Calculated properties

Task: estimate the r2SCAN+rVV10 result for rhombohedral Cs4MgGe3Cl12 (space group No. 160).
Answer: hydrostatic piezoelectric charge coefficient 53.0 pC/N, lowest eigenvalue of the piezoelectric strain tensor d_3jk (field along polar axis 3) 13.4 pC/N, maximum shear piezoelectric coefficient 64.2 pC/N and highest piezoelectric coupling k² for thickness-shear vibration 21.2 %

Task: estimate the r²SCAN result for monoclinic Na3H(OH)2 (space group No. 5).
Answer: hydrostatic piezoelectric charge coefficient 2.8 pC/N, lowest eigenvalue of the piezoelectric strain tensor d_3jk (field along polar axis 3) -10.2 pC/N, maximum shear piezoelectric coefficient 27.8 pC/N and highest piezoelectric coupling k² for thickness-shear vibration 6.4 %